Within r2SCAN+U, BaMn₂O₄ (Pbcm) is found to have a unit-cell volume of 372.7 Å³, a number of atoms in the cell of 28 and a volume per atom of 13.31 Å³.
Within PBE+D3, hexagonal lanthanum sesquioxide is found to have a unit cell volume (5 atoms) of 81.17 Å³.
Within r²SCAN, NbMoCN (R3m) is found to have a unit cell volume (hexagonal axes, 12 atoms) of 129.7 Å³.
Within PBEsol, NbV₃C₂N₂ (Pmm2) is found to have a cell volume V of 74.11 Å³ and a number of formula units Z of 1.